DFT results

Compound, Space group, Functional, Computed single-layer band gap [eV]
AlTaS4, P2/m, HSE06, 0.80